{"formula": "ordered Mg₀.₅Zn₀.₅O", "sg": "I-42d", "xc": "r²SCAN", "Mg–O nearest-neighbor distance [angstrom]": 1.96, "Zn–O nearest-neighbor distance [angstrom]": 1.98}
{"formula": "KAgZnCl5", "sg": "C2/c", "xc": "r2SCAN+rVV10", "Zn–Cl nearest-neighbor distance [angstrom]": 2.23, "Ag–Cl nearest-neighbor distance [angstrom]": 2.40, "K–Cl nearest-neighbor distance [angstrom]": 3.08}
{"formula": "Mn₅Cr₃O₁₆", "sg": "Cm", "xc": "r2SCAN+U", "Cr–O nearest-neighbor distance [angstrom]": 1.82, "Mn–O nearest-neighbor distance [angstrom]": 1.87}
{"formula": "RbRuTeO6", "sg": "P312", "xc": "r²SCAN", "Te–O nearest-neighbor distance [angstrom]": 1.94, "Ru–O nearest-neighbor distance [angstrom]": 1.96, "Rb–O nearest-neighbor distance [angstrom]": 2.89}
{"formula": "SmFeGe₂O₇", "sg": "P2₁/c", "xc": "r2SCAN+U", "Ge–O nearest-neighbor distance [angstrom]": 1.71, "Fe–O nearest-neighbor distance [angstrom]": 1.91, "Sm–O nearest-neighbor distance [angstrom]": 2.33}
{"formula": "K3Ag2Cl6", "sg": "I4/mmm", "xc": "r2SCAN+rVV10", "Ag–Cl nearest-neighbor distance [angstrom]": 2.50, "K–Cl nearest-neighbor distance [angstrom]": 3.03}
{"formula": "CaAg₂ZrF₈", "sg": "Pmmm", "xc": "r²SCAN", "Zr–F nearest-neighbor distance [angstrom]": 2.07, "Ca–F nearest-neighbor distance [angstrom]": 2.29, "Ag–F nearest-neighbor distance [angstrom]": 2.40}
{"formula": "Ta₂NbCo₉", "sg": "R-3m", "xc": "r²SCAN", "closest Co–Co contact distance [angstrom]": 2.43, "Ta–Co nearest-neighbor distance [angstrom]": 2.55, "Nb–Co nearest-neighbor distance [angstrom]": 2.57}
{"formula": "(NH₄)₂CrF₆", "sg": "P-3m1", "xc": "r2SCAN+U+rVV10", "N–H nearest-neighbor distance [angstrom]": 1.02, "Cr–F nearest-neighbor distance [angstrom]": 1.83}
{"formula": "Ca₂Ce₃NpN₆", "sg": "C2/m", "xc": "r²SCAN", "Np–N nearest-neighbor distance [angstrom]": 2.40, "Ce–N nearest-neighbor distance [angstrom]": 2.44, "Ca–N nearest-neighbor distance [angstrom]": 2.59}
{"formula": "Np₂PuS₆", "sg": "Immm", "xc": "r²SCAN", "Np–S nearest-neighbor distance [angstrom]": 2.80, "Pu–S nearest-neighbor distance [angstrom]": 2.81}
{"formula": "ordered Rb₀.₈K₀.₂At", "sg": "Immm", "xc": "r2SCAN+rVV10", "K–At nearest-neighbor distance [angstrom]": 3.62, "Rb–At nearest-neighbor distance [angstrom]": 3.70}